DFT results

CaZnOS (P63mc) | DFT-r2SCAN | density 3.69 g/cm³ | energy above competing phases 5 meV/atom | cohesive energy 4.43 eV/atom; vs experiment: density = 3.66 g/cm³ (hexagonal, calculated from lattice parameters)
HoP5 (P21/m) | DFT-r2SCAN | mean electron mass 0.49 m_e
ScTiZn2 (P4/mmm) | DFT-r2SCAN | reflectance (450 nm) 53 % | reflectance (550 nm) 52 % | reflectance (633 nm) 50 % | reflectance (650 nm) 49 %
AgCrTeO6 (Cc) | DFT-r2SCAN | mean on site force constant (Ag) 131 N/m | mean on site force constant (Cr) 411 N/m | mean on site force constant (Te) 632 N/m | mean on site force constant (O) 224 N/m
ErZnIn (P63/mmc) | DFT-r2SCAN | states at the Fermi level 0.59 per eV per atom
Ba5In2Sn5 (C2/m) | DFT-r2SCAN | volume 36.6 Å³/atom
InGa4AlN6 (Pmm2), carriers: holes | PBEsol, with HSE06's band energies | hole mobility from full matrix elements, along the best axis 200 cm²/(V s) | weighted hole mobility, the mobility times the density-of-states mass to the power 3/2 190 cm²/(V s) | momentum relaxation time of holes 36 fs | size of the Seebeck coefficient with 10¹⁸ holes per cm³, by that model 490 μV/K | acoustic phonons' share of the holes' resistance, to the nearest 5% 5 % | holes' density-of-states mass on HSE06's bands 1.73 mₑ
Ag3TiS4 (I-42m) | DFT-r2SCAN | states at the Fermi level 0.72 per eV per atom
CdSb-type ZnSb | optB88-vdW | elastic constant C33 86.2 GPa | elastic constant C44 19.1 GPa | elastic constant C66 30.1 GPa
film of hexagonal molybdenum diselenide (0001) on cubic cesium auride (110) | r2SCAN+rVV10 with HSE06 band edges | valence offset (film less substrate) -1.05 eV | conduction offset (film less substrate) -0.716 eV
MoN2 (P63/mmc), at 7.5 GPa | DFT-PBEsol | computed smallest direct gap 1.377 eV
crystalline Nb3ZrN4 on amorphous HfO2 with 7 O/nm² between them | DFT-r2SCAN (remark: a learned potential made the glass; this method failed its lab check) | effective work function 4.870 eV
V2MnS4Se2 (P3m1) | rev-vdW-DF2 | density of states within about 0.2 eV of the Fermi level 0.638 states/eV per atom | spin polarisation near the Fermi level 4.79 % | largest spin moment on one atom 1.077 μB
CaZrO3 (Cmcm) | DFT-r2SCAN | energy of formation -3.56 eV/atom; vs experiment: CaZrO3 (Pnma): formation enthalpy = -1765.2 kJ/mol (298 K)
C4H2CuN2O2 (C2/c) | r2SCAN+rVV10 | hole density of states mass 13 m_e | effective density of valence states at 300 K 1.2e+21 per cm³ | distance to the next valence band of its spin 0.00 eV
orthorhombic Y3Ge5, neutral vacant germanium site, under Ge-rich growth conditions, 8a site at x = 0, y = 0, z = 0.44 | DFT-r2SCAN | unrelaxed formation energy 0.77 eV
amorphous Nb2O5, germanium at the niobium position | DFT-HSE06 (remark: this method failed its lab check; a learned potential made the glass) | standard deviation over sites of the transition level above valence band (0/-1) 0.24 eV | standard deviation over sites of the transition level above valence band (-1/-3) 0.23 eV
PtAgZn2 (P4/mmm) | DFT-r2SCAN | energy of formation -0.33 eV/atom
AgMnAs2O7 (C2) | DFT-HSE06 | electronic permittivity 4.14 | refractive index 2.03 | birefringence 0.194 | reflectance below the gap 0.116 | electronic polarisability 16.9 Å³ per formula unit
SrAuIn4 (Cmcm) | DFT-r2SCAN | mean Bader basin volume (Sr) 20.2 Å³ | mean Bader basin volume (Au) 27.1 Å³ | mean Bader basin volume (In) 26.6 Å³
Sb(SeH)Se (Pnma) | r2SCAN+rVV10 | nearest neighbours (H–Se) 1.48 Å | nearest neighbours (Sb–Se) 2.59 Å
Y2AuSi2 (C2/m) | DFT-r2SCAN | elastic constant (C46) 7.0 GPa
Ag9GaSe6 (P213) | DFT-r2SCAN | electron density of states mass 0.078 m_e | effective density of conduction states at 300 K 5.5e+17 per cm³ | distance to the next conduction band 1.81 eV | hole mass 2.5 m_e | hole density of states mass 3.4 m_e | effective density of valence states at 300 K 1.6e+20 per cm³
SrBe2PAs (I4mm) | SevenNet-0 (machine-learned potential) | lowest optical phonon at the zone centre (negative if imaginary) 70.27 cm⁻¹